formula, symmetry, case, method, result
tetragonal La2Ir3AgGe4, P-4m2, -, DFT-r2SCAN, reflectivity at 450 nm 39 %; reflectivity at 550 nm 45 %; reflectivity at 633 nm 51 %; reflectivity at 650 nm 52 %
trigonal KCdSbCl6, P312, -, PET-OMAD-S (machine-learned potential), volume per atom 30 Å³ per atom
orthorhombic MnNi2Rh3, Cmmm, -, DFT-r2SCAN, worst-axis ρ0λ 13.2 ×10⁻¹⁶ Ω m²
orthorhombic AuSnSe, Pnma, -, r2SCAN+rVV10, density of states at the Fermi energy 0.28 per eV per atom
tetragonal MnCrAsO6, P4_2nm, T = 300 K, r2SCAN+U, "a-axis lattice thermal conductivity 37 W m⁻¹ K⁻¹; κL,b 37 W m⁻¹ K⁻¹; lattice thermal conductivity along the c axis 49 W m⁻¹ K⁻¹"
tetragonal V2NiB2, P4/mbm, -, DFT-r2SCAN, unscreened Drude plasma frequency ħω_p 3.10 eV; minimum unscreened ħω_p over polarizations 2.98 eV; lowest bulk plasmon energy 11.57 eV; percentage of solar radiation absorbed by an opaque slab 44 %; luminous transmittance of a 10 nm thick film 20 %; energy width ΔE of the hyperbolic window 0.00 eV
rhombohedral Mg4Ag, R-3m, -, DFT-r2SCAN, lightness (L*) 96; a* 1; b* (CIELAB color) 1; chroma in the CIE L*a*b* colour space 1
tetragonal Pt6AgZn, P4/mmm, -, DFT-r2SCAN, average volume of platinum atoms by Bader partitioning 16.4 Å^3; average volume of silver atoms by Bader partitioning 13.4 Å^3; average volume of zinc atoms by Bader partitioning 9.6 Å^3
Mg2HgZn2Se5, I-4m2, -, DFT-r2SCAN, ordinary refractive index 2.485; refractive index for polarisation parallel to the c-axis 2.401
La2BiO5, C2, -, DFT-r2SCAN, elastic constant C46 -14.4 GPa
orthorhombic La2RuAu, Amm2, -, DFT-r2SCAN, asymmetry parameter η of the Ru EFG tensor 0.99; magnitude of the Ru quadrupole coupling constant 48.1 MHz; maximum ruthenium nuclear quadrupole resonance (NQR) frequency 12.7 MHz
SrCo5P3, Cmcm, -, DFT-r2SCAN, net magnetization 0.0 μB per atom